Simulation summary

CaBiO3 [R3] / DFT-HSE06 / electronic permittivity: 4.39 / refractive index: 2.10 / birefringence: 0.030 / reflectance below the gap: 0.125 / electronic polarisability: 9.38 Å³ per formula unit
tetragonal NbP(001)/CsCl-type YbPd(110) interface / r2SCAN+rVV10 / shortest distance across: 2.69 Å